DFT results

ScSi(010) [Cmcm] deposited on HgCdTe2(100) [P-4m2] [zincblende (110)] by r²SCAN+rVV10 => shortest nearest-neighbor distance across the interface 2.58 Å, interface dipole (ID) -1.98 eV
Ta2N(0001) [P-31m] deposited on BN(0001) [P63/mmc] by r²SCAN+rVV10 => shortest nearest-neighbor distance across the interface 2.23 Å, interface dipole (ID) 1.31 eV
Ta3AlC2(0001) [P63/mmc] deposited on HfO2(101) [P42/nmc] by r²SCAN+rVV10 => shortest nearest-neighbor distance across the interface 2.06 Å, interface dipole (ID) 1.25 eV
Al(111) [Fm-3m] deposited on Ag2SeO4(001) [Fddd] by r²SCAN+rVV10 => shortest nearest-neighbor distance across the interface 1.76 Å, interface dipole (ID) -1.70 eV